Calculated properties

Within G0W0 from r²SCAN (with r²SCAN's spin-orbit coupling added), orthorhombic Cs2HfO3 (Cmcm, No. 63) is found to have a calculated minimum direct band gap (G0W0+SOC) of 6.22 eV and a calculated minimum direct gap minus fundamental gap from G0W0 with spin-orbit coupling of 0.04 eV.
trigonal AgScS2 (P3m1, No. 156) was studied in G0W0 from r²SCAN (with r²SCAN's spin-orbit coupling added), where its calculated minimum direct band gap (G0W0+SOC) equals 3.29 eV and its calculated minimum direct gap minus fundamental gap from G0W0 with spin-orbit coupling equals 0.43 eV.
MgGa2SiN4 (I-42m) was studied in G0W0 from r²SCAN (with r²SCAN's spin-orbit coupling added), where its calculated minimum direct band gap (G0W0+SOC) equals 4.82 eV and its calculated minimum direct gap minus fundamental gap from G0W0 with spin-orbit coupling equals 0.19 eV.